Cs$_{2}$SiSe$_{4}$ (C2/m, no. 12) by hybrid DFT (HSE06) => theoretical minimum direct band gap 2.90 eV, theoretical E$_{g}$ (with SOC) 2.86 eV
BaTiO3 (P21/m) by DFT (r2SCAN) => theoretical minimum direct band gap 4.21 eV [experimental value: BaTiO3 (P4mm): smallest direct gap 3.05 eV (298 K, optical absorption)]
CuNa$_{2}$H$_{3}$ (Cmce, no. 64) by hybrid DFT (HSE06) => theoretical minimum direct band gap 3.76 eV, theoretical E$_{g}$ (with SOC) 3.64 eV
RhY$_{6}$Br$_{10}$ (P$\bar{1}$, no. 2) by hybrid DFT (HSE06) => theoretical minimum direct band gap 0.58 eV
K2MoOCl5 (Pnma) by r2SCAN+rVV10 => theoretical minimum direct band gap 1.87 eV
PuNp$_{2}$K$_{3}$Se$_{6}$ (C2/m, no. 12) by hybrid DFT (HSE06) => theoretical minimum direct band gap 1.77 eV
HgMgSe$_{2}$ (C2/m, no. 12) by hybrid DFT (HSE06) => theoretical minimum direct band gap 2.13 eV, theoretical E$_{g}$ (with SOC) 1.68 eV, theoretical minimum direct band gap with spin-orbit coupling 2.10 eV
ZnSrTeO$_{5}$ (C2/c, no. 15) by GW (G₀W₀@r2SCAN) => theoretical minimum direct band gap 4.36 eV, quasiparticle renormalization factor Z at the VBM 0.77, quasiparticle renormalization factor Z at the CBM 0.83, theoretical E$_{g}$ (with SOC) 4.37 eV, theoretical minimum direct band gap with spin-orbit coupling 4.37 eV
MnUF6·3H2O (C2/c) by hybrid DFT (HSE06) => theoretical minimum direct band gap 3.55 eV
Rb2Ca2O3 (P21/c) by hybrid DFT (HSE06) => theoretical minimum direct band gap 3.95 eV, theoretical E$_{g}$ (with SOC) 3.87 eV
Ag$_{2}$CaGeS$_{4}$ (I$\bar{4}$2m, no. 121) by DFT (r2SCAN) => theoretical minimum direct band gap 0.96 eV
VSbO$_{5}$ (C2/c, no. 15) by hybrid DFT (HSE06) => theoretical minimum direct band gap 3.49 eV, theoretical E$_{g}$ (with SOC) 3.49 eV, theoretical minimum direct band gap with spin-orbit coupling 3.49 eV
PdHg$_{2}$Rb$_{2}$Cl$_{8}$ (C2/m, no. 12) by hybrid DFT (HSE06) => theoretical minimum direct band gap 3.31 eV, theoretical E$_{g}$ (with SOC) 3.24 eV, theoretical minimum direct band gap with spin-orbit coupling 3.27 eV
Pt$_{2}$TeSe$_{3}$ (C2/m, no. 12) by hybrid DFT (HSE06) => theoretical minimum direct band gap 1.11 eV, theoretical E$_{g}$ (with SOC) 0.31 eV, theoretical minimum direct band gap with spin-orbit coupling 1.09 eV
LiSb$_{3}$O$_{8}$ (Immm, no. 71) by hybrid DFT (HSE06) => theoretical minimum direct band gap 2.36 eV, theoretical E$_{g}$ (with SOC) 2.37 eV, ρ 6.23 g/cm³, E$_{compound}$ − E$_{competing}$ phases 34 meV/atom
Rb2NaRhBr6 (P-3m1) by hybrid DFT (HSE06) => theoretical minimum direct band gap 3.00 eV, theoretical E$_{g}$ (with SOC) 2.91 eV
Sr4CoHfO8 (Cmmm) by r2SCAN+U => theoretical minimum direct band gap 1.76 eV, theoretical E$_{g}$ (with SOC) 1.75 eV
AlCdAgTe$_{3}$ (Cm, no. 8) by GW (G₀W₀@r2SCAN) => theoretical minimum direct band gap 1.56 eV, quasiparticle renormalization factor Z at the VBM 0.77, quasiparticle renormalization factor Z at the CBM 0.79, theoretical E$_{g}$ (with SOC) 1.46 eV, theoretical minimum direct band gap with spin-orbit coupling 1.46 eV
AuO (I4$_{1}$/a, no. 88) by DFT (r2SCAN) => theoretical minimum direct band gap 0.82 eV, theoretical E$_{g}$ (with SOC) 0.50 eV
TaY$_{2}$LaO$_{7}$ (Cmcm, no. 63) by DFT (r2SCAN) => theoretical minimum direct band gap 4.45 eV, theoretical E$_{g}$ (with SOC) 4.13 eV
Rb4Cd2PbGe (Amm2) by hybrid DFT (HSE06) => theoretical minimum direct band gap 0.63 eV, theoretical E$_{g}$ (with SOC) 0.44 eV, theoretical minimum direct band gap with spin-orbit coupling 0.57 eV
AlCoFeTi (F$\bar{4}$3m, no. 216) by hybrid DFT (HSE06) => theoretical minimum direct band gap 1.45 eV
C$_{13}$H$_{9}$BrF$_{5}$N (Pc, no. 7) by hybrid DFT (HSE06) => theoretical minimum direct band gap 4.87 eV, theoretical E$_{g}$ (with SOC) 4.77 eV
Mg$_{3}$Cs$_{2}$GeAs$_{4}$ (C222, no. 21) by hybrid DFT (HSE06) => theoretical minimum direct band gap 1.42 eV, theoretical E$_{g}$ (with SOC) 1.36 eV